{"formula": "CoNiS4", "sg": "#10", "xc": "r²SCAN+rVV10", "layer net moment [μB per formula unit]": 0.36, "layer thickness between outermost nuclei [Å]": 2.51, "layer spacing in the crystal [Å]": 4.69, "shortest contact between layers [Å]": 2.97}